| formula | symmetry | system | method | remark | result |
|---|---|---|---|---|---|
| ScCoRuP₂ | I-4m2 | - | r²SCAN | - | occupation n_3p per P atom 3.6; normalized first moment of the occupied P 3p projected density of states about E_F -5.80 eV |
| Hg₇S₅SeTe | R3m | - | Stillinger-Weber (force field) | - | volume per atom 26.6 A^3/atom |
| Pd₂Be | I4/mmm | (101) surface, terminated by a half layer of Be over Pd | r²SCAN | - | specific surface energy 1.91 J m-2 |
| KNiCoCl₆ | P312 | - | r2SCAN+U+rVV10 shifted to the HSE06 gap | - | direct absorption onset at α = 1 μm⁻¹ 3.33 eV; computed offset of the absorption onset above the band gap 0.09 eV; direct absorption onset at α = 10 μm⁻¹ 3.57 eV; α_direct at λ = 589 nm 0.00 per μm; maximum theoretical PV efficiency for a 0.5-micrometer-thick absorber (direct absorption only) 2.0 % |
| LiBaBi | P6₃/mmc | (11-20) surface, 12.4-Å-thick slab | HSE06 | - | E_vac − E_CBM 2.74 eV |
| MgNi₁₂B₅ | Immm | - | r²SCAN | - | volume per atom 9.3 A^3/atom |
| VCo₈ | I4/mmm | - | r²SCAN | - | shear modulus G 109 GPa; Young's modulus (Y) 277 GPa; Poisson ratio (ν) 0.27; density ρ 8.74 g/cm3; incompressibility K 198 GPa; universal anisotropy 1.4 |
| LaAl₂Si₂ | P-3m1 | - | r²SCAN | - | E_f -0.47 eV per atom |
| KCaYCl6 | P-31c | - | r2SCAN+rVV10 | - | in-plane electron effective mass m*_ab 3.4 mₑ; m_e* along c 13 mₑ |
| PdAg₂ | Pnma | (100) surface, 11.5-Å-thick slab | HSE06 | - | computed bandgap 0.00 eV |
| Y₆RhIn₂ | P-62m | - | r²SCAN | - | total magnetic moment per atom 0.28 μ_B/atom |
| GaAs0.5P0.0625Sb0.4375/Hg0.4375Cd0.3125Mg0.25S on GaP0.4375Sb0.5625(110) | - | - | HSE06 + spin-orbit coupling | this method failed a lab check: barrier for electrons | conduction band discontinuity ΔE_c (positive if higher in Hg₀.₄₃₇₅Cd₀.₃₁₂₅Mg₀.₂₅S) -0.597 eV |
| TiCrRh₆ | P4/mmm | - | r²SCAN | - | average Ti Bader charge 1.56 e; average Cr Bader charge 1.03 e; average Rh Bader charge -0.43 e |
| Li₂NbF₆ | P-31m | (20-21) surface | r²SCAN | - | specific surface energy 0.39 J m-2 |
| agricolaite (K₄UO₂(CO₃)₃) | - | - | r²SCAN | - | splitting between the lowest and second-lowest conduction bands 0.00 eV; density-of-states mass m_d* for holes 20 mₑ; N_v at 300 K 2.2e+21 per cm³; energy separation between the two highest valence bands 0.00 eV |
| SrCaSi₂P₄ | I-4 | - | r²SCAN | - | distance to the convex hull 32 meV/atom; cohesive energy 4.15 eV per atom; density ρ 2.86 g/cm3 |